## tetragonal In₂GeS [No. 122]
optB88-vdW results
formation energy: -0.30 eV per atom

## rhombohedral Li₂B₂ZrO₆ [No. 166]
MACE-MPA-0 (machine-learned potential) results
formation energy: -2.66 eV per atom

## Y2CoZn [P21/m]
DFT (r2SCAN) results
formation energy: -0.17 eV per atom

## cubic CrPTe [No. 198]
DFT (r2SCAN) results
formation energy: -0.35 eV per atom